C₂H₃N₃OS (P-1) was studied in r2SCAN+SOC, where its SOC-induced valence-band spin splitting equals 0.00 meV, its valence-band spin-splitting coefficient α equals 0.00 eV Å, its SOC-induced conduction-band spin splitting equals 0.00 meV and its CB spin-splitting coefficient α equals 0.00 eV Å.

Within r2SCAN, intermetallic Nb₄Rh₅Bi₅ (I-4) is found to have a mean Bader charge on niobium atoms of 1.28 e, a mean Bader charge on rhodium atoms of -1.04 e and a mean Bader charge on bismuth atoms of 0.01 e.

GdSiI (P-3m1) was studied in r2SCAN+rVV10, where its electric field gradient V_zz at Gd equals -4.04 ×10²¹ V/m², its asymmetry parameter η of the Gd EFG tensor equals 0.00, its absolute value of the nuclear quadrupole coupling constant of gadolinium equals 124 MHz, its highest nuclear quadrupole resonance frequency of gadolinium equals 62.0 MHz, its electric field gradient V_zz at Si equals -3.49 ×10²¹ V/m² and its asymmetry parameter η of the Si EFG tensor equals 0.00.

GeSi3 (P3m1) (at 2 GPa) was studied in PBEsol, where its cell volume per atom equals 20.2 Å³/atom.

Fe3Au5CoNi (Pm) (on the lattice of Fe3Pt5CoNi) was studied in PBEsol, where its mean nearest-neighbour (NN) spacing equals 2.620 Å and its average distance from the Au site to its 12 nearest neighbors equals 2.655 Å.

Within r2SCAN, Na₂PbNpO₆ (sodium lead neptunium oxide) (P2₁/c) is found to have an average electron effective mass of 1.90 mₑ.

Within r2SCAN+rVV10 shifted to the HSE06 gap, C₇H₃N₂NaO₆ (P3₁21) is found to have a direct optical absorption onset E_onset at 1 μm⁻¹ of 3.77 eV, a computed blueshift of the absorption onset from the bandgap of 0.20 eV, a direct optical absorption onset E_onset at 10 μm⁻¹ of 4.41 eV, a 589 nm absorption coefficient due to k-conserving transitions of 0.00 per μm and a η_max of an ideal 0.5 μm thick solar cell (direct transitions only) of 0.5 %.

LuRu₃B₂ (lutetium ruthenium boride) (P6/mmm) was studied in r2SCAN, where its product of resistivity and electron mean free path along the least favourable axis equals 13.5 ×10⁻¹⁶ Ω m².

Within HSE06+SOC, InP/In0.25Al0.75As on InP(001) is found to have a conduction-band offset (In₀.₂₅Al₀.₇₅As minus InP) of 0.509 eV, a valence-band offset (InP minus In₀.₂₅Al₀.₇₅As) of -0.140 eV, a computed E_g(InP) of 1.384 eV and a computed E_g(In₀.₂₅Al₀.₇₅As) of 1.753 eV.

A N dopant on an O site in YScO₃ (yttrium scandium oxide) (Ibca) (crystallographic site 16f, atomic coordinates (0.12, 0.11, 0.16)) was studied in r2SCAN with HSE06 band edges, where its N_unpaired (q = +3) equals 2, its N_unpaired (q = +2) equals 1, its N_unpaired (q = +1) equals 0.00, its N_unpaired (q = 0) equals 1 and its N_unpaired (q = -1) equals 0.00.

Within r2SCAN+rVV10, F-43m ZnS(110) on P4/nmm LaSF(001) is found to have a separation work of 0.304 J/m², a shortest nearest-neighbor distance across the interface of 2.47 Å and an interface dipole potential step ΔV of 0.530 eV.

Within r2SCAN, ScInSeS (R3m) is found to have an absolute value of the nuclear quadrupole coupling constant of sulfur of 1.74 MHz and a highest nuclear quadrupole resonance frequency of sulfur of 0.871 MHz.

CsKAg₂Te₂ (cesium potassium silver telluride) (P-3m1) was studied in r2SCAN, where its formation energy per atom equals -0.78 eV atom⁻¹.

A Pt dopant on a Zr site in polar orthorhombic ZrO₂ was studied in r2SCAN with HSE06 band edges, where its zero-phonon line for hole capture in charge state -1 equals 2.85 eV, its Franck-Condon shift d_FC for capture of a hole by a center of charge -1 equals 1.39 eV, its mean phonon energy E_ph for capture of a hole by the -1 charge state equals 44 meV, its lower-bound Huang-Rhys factor for capture of a hole by the defect with charge -1 equals 31.5, its classical energy barrier for hole capture by multiphonon emission at charge -1 equals 0.38 eV and its E_em (radiative h⁺ capture, initial charge -1) equals 1.46 eV.

Within r2SCAN+rVV10, gamma-GeTe (Pnma) is found to have an energy offset between the first and second valence bands of 0.00 eV.

Within r2SCAN+rVV10, CsCl-type TlCl(110) on tetragonal Ga₂AsP(100) [zincblende (110)] is found to have a separation work of 0.70 J/m², a shortest nearest-neighbor distance across the interface of 2.42 Å and an interface dipole potential step ΔV of -1.21 eV.